Calculated properties

compound	space group	system	method	result
Y2CBr2	R-3m, rhombohedral	-	r2SCAN+rVV10	effective mass of electrons 0.57 mₑ
m-ZrO2	-	Mg–Ga defect pair (Mg(Zr)–Ga(Zr))	r²SCAN	binding energy of the complex (energy cost of separating the pair) for (Ga(Zr)–Mg(Zr))³⁻ from Ga(Zr)⁻ + Mg(Zr)²⁻ -0.17 eV
struvite-type RbMgAsO4·6H2O	-	-	r2SCAN+rVV10	hole effective mass along [010] 7.5 mₑ; hole mass along the a-axis 48 mₑ
YScO3	P63/mmc	-	r²SCAN	largest ωLO among the polar modes 696 1/cm
Cu(111) deposited on ZnTiO3(0001)	-	-	r2SCAN+rVV10	minimum atom–atom distance between film and substrate 2.30 Å; interface dipole 0.635 eV
La2Zn2Ga	Cmmm, orthorhombic	-	r²SCAN	reflectivity (450 nm) 59 %; reflectivity (550 nm) 58 %; reflectivity (633 nm) 58 %; reflectivity (650 nm) 58 %
CsHg2Cl4	P-1, triclinic	-	r2SCAN+rVV10	average volume per atom 30.3 A^3/atom
2H-MoSe2	P63/mmc	-	r²SCAN	fixed-lattice el-ph contribution to dE_g/dT at room temperature -0.21 meV/K; explicit (electron-phonon) part of the zero-point shift of Eg -35 meV; explicit electron-phonon contribution to the Eg shift at room temperature (zero-point plus thermal) -76 meV
Ba8Pt4Au	Cm, monoclinic	-	r²SCAN	resistivity–mean free path product along the worst axis 112 ×10⁻¹⁶ Ω m²
Nb3Te	Pm-3n, cubic	-	LDA	heat of formation -0.24 eV per atom
SrSc2Te4	P2/m, monoclinic	-	SevenNet-0 (machine-learned potential)	heat of formation -1.41 eV per atom
NaVS2	C2/m	-	r²SCAN	theoretical density 3.17 g/cm³; formation energy ΔEcp relative to the most competing phases -47 meV per atom; cohesive energy (E_coh) 4.24 eV per atom; Fermi-level density of states 0.15 per eV per atom